ZrAsN (space group Cmcm) by r2SCAN -> unit cell volume (Z = 4) 225.4 Å³